* ordered K0.625Na0.375I [R-3m]: r2SCAN+rVV10 ⟨V_Bader⟩(K) 22.3 Å^3, ⟨V_Bader⟩(Na) 10.8 Å^3, ⟨V_Bader⟩(I) 60.1 Å^3
* Pt2S3 [R-3m], at 600 K: r2SCAN+rVV10 cubic anharmonic force as a percentage of the harmonic force at classical thermal displacements 21, percent of heat-carrying phonon scattering due to four-phonon processes 12, coherences' conductivity κ_C as a percentage of total lattice thermal conductivity 1
* Au3AgTa6 [Amm2]: PET-OMAD-S (machine-learned potential) frequency of the lowest Γ-point optical mode (negative values denote imaginary frequencies) 48.13 cm⁻¹
* Ge2As2S7 [Fdd2]: DFT-HSE06 calculated band gap 3.40 eV
* TlPrMo2O8 [P4/nnc]: DFT-r2SCAN ⟨V_Bader⟩(Tl) 29.6 Å^3, ⟨V_Bader⟩(Pr) 16.8 Å^3, ⟨V_Bader⟩(Mo) 10.7 Å^3, ⟨V_Bader⟩(O) 15.5 Å^3
* Sr3AsSb [Pmmn], Te_As, 1-in-6 replacement: DFT-PBEsol (remark: doubtful: the moment doesn't fit the electron count, so bands are partly filled on this k-mesh) net spin magnetization integrated over the cell 0.832 μB, largest atomic spin magnetic moment 0.023 μB
* MnLi2P4O12 [Pnma]: r2SCAN+U formation energy per atom -2.49 eV per atom
* Cs2NaErCl6 [Fm-3m], holes: DFT-HSE06 Seebeck coefficient S at T = 600 K and doping concentration 1e+18 cm⁻³ 801 μV/K, Seebeck coefficient S at T = 600 K and doping concentration 1e+19 cm⁻³ 603 μV/K, Seebeck coefficient S at T = 600 K and doping concentration 1e+20 cm⁻³ 404 μV/K, Seebeck coefficient S at T = 600 K and doping concentration 1e+21 cm⁻³ 206 μV/K
* RuNa3O4 [C2/m]: DFT-HSE06 calculated E_g^dir 2.65 eV
* Ga2CS [I-42d], -1.2% biaxial strain in the (100) plane: DFT-r2SCAN (remark: without LO-TO splitting) highest Γ-point phonon frequency 713 cm⁻¹
* I4/mmm Cs2HgO2 (110) with a Fm-3m palladium (100) overlayer, fit 2: r2SCAN+rVV10 minimum atom–atom distance between film and substrate 2.17 angstrom, interface dipole 2.87 eV
* Al4NiCuRh6 [I4/mmm]: PBEsol+DMFT largest long-lived d-shell local moment in the paramagnetic state 0.785 μB, largest instantaneous d-shell magnetic moment 1.152 μB
* Bi2In2Ca [P63/mmc], (10-10) slab, film thickness 8.0 Å: DFT-r2SCAN average nearest-neighbor distance ⟨d_NN⟩ 3.094 angstrom, geometric slab thickness excluding atomic radii 8.504 angstrom, shortest interatomic contact 2.953 angstrom
* Bi5AgS8 [F-43m]: r2SCAN+rVV10 n(Ag 4d) per atom summed over filled states 9.8, occupied Ag 4d band centre relative to the VBM -2.73 eV, n(Bi 6s) per atom summed over filled states 2.0, occupied Bi 6s band centre relative to the VBM -9.90 eV, n(Bi 6p) per atom summed over filled states 2.1, n(S 3p) per atom summed over filled states 4.7
* NiPt6Cu [P4/mmm]: DFT-r2SCAN ⟨V_Bader⟩(Ni) 9.8 Å^3, ⟨V_Bader⟩(Pt) 15.9 Å^3, ⟨V_Bader⟩(Cu) 9.9 Å^3
* TiGa2S5 [P2/c]: r2SCAN+rVV10 net spin moment 0.00 μB per atom
* interface between nickel (001) and sodium fluoride (001): r2SCAN+rVV10 with HSE06 band edges E_c − E_F at the interface 3.42 eV
* SrSiP2 [P41212]: DFT-r2SCAN volume per atom 23.0 A^3/atom
* Bi2HoO4I [P4/mmm]: DFT-r2SCAN electric field gradient V_zz at Bi -21.3 ×10²¹ V/m², asymmetry parameter of the electric field gradient at Bi 0.00, Bi NQCC (absolute value) 217 MHz, max. NQR freq. (Bi) 36.2 MHz, electric field gradient V_zz at O 6.46 ×10²¹ V/m², asymmetry parameter of the electric field gradient at O 0.82
* Ba3ScCO3F7 [Cmcm]: DFT-r2SCAN calculated E_g^dir 5.63 eV
* AlZr3O [Cmcm]: DFT-HSE06 formation energy per atom -1.38 eV per atom
* NaCl-type RaS: DFT-r2SCAN density ρ 5.90 g/cc, energy relative to competing phases -314 meV atom⁻¹, atomization energy per atom 4.48 eV per atom; vs measured: density = 6.03 g/cm³
* Pu3TlCs4O12 [C2/m]: DFT-r2SCAN effective density of states for holes at T = 300 K 1.5e+20 cm^-3, separation of the two highest valence bands in the VBM spin channel 0.06 eV, ΔE to VB top of opposite spin 0.56 eV
* ordered Hf0.5Zr0.5Se1.5Te0.5 [P3m1], uniaxial strain ε = -2.25% along [1-100]: SCAN calculated band gap 0.00 eV
* Mn3Rb2O4 [C2/c]: the RPA on the spins' coupling (on r2SCAN+U's orbitals) RPA energy gain of ferromagnetic over antiparallel alignment -132 meV per magnetic atom
* TlNi3S3 [R-3]: r2SCAN+rVV10 K_0 58 GPa
* PuNp3Na3S8 [R-3m]: DFT-r2SCAN ω_p 0.96 eV, Fermi-surface rms average of v_F 1.22 ×10⁵ m/s, ρ_0λ product 77.1 ×10⁻¹⁶ Ω m², minimum plasma frequency 0.18 eV, ω_p,max 1.16 eV, product of resistivity and electron mean free path along the most favourable axis 52.4 ×10⁻¹⁶ Ω m²
* V3Sb4 [C2/m], 121Sb nuclear gamma resonance (NGR) spectrum: DFT-r2SCAN mean isomer shift δ with respect to InSb 0.01 mm/s
* amorphous Sn40Zn36In24 oxide: r2SCAN+rVV10 (remark: a learned potential made the glass; this method failed its lab check; its conductivities tend to be low) κ_AF at 300 K 0.802 W/m-K, thermal diffusivity D at T = 300 K 0.311 mm²/s
* PaRbPo3 [P63/mmc]: r2SCAN+rVV10 volume per atom 43.2 A^3/atom
* Y6AsTe3Se2 [C2/m]: r2SCAN+rVV10 stiffness coefficient c44 60.1 GPa, stiffness coefficient c55 59.5 GPa, stiffness coefficient c66 41.5 GPa, stiffness coefficient c15 -25.2 GPa, stiffness coefficient c25 25.7 GPa, stiffness coefficient c35 0.3 GPa
* Mg2HgCdSe4 [I-42m], electrons: r2SCAN + SOC Seebeck coefficient S at T = 900 K and doping concentration 1e+18 cm⁻³ -403 μV/K, Seebeck coefficient S at T = 900 K and doping concentration 1e+19 cm⁻³ -214 μV/K, Seebeck coefficient S at T = 900 K and doping concentration 1e+20 cm⁻³ -77 μV/K